We ran DFT-PBE on orthorhombic PbCdSSe (Pmm2) and found that its cell volume V is 109.4 Å³, its number of atoms in the cell is 4 and its volume per atom is 27.36 Å³.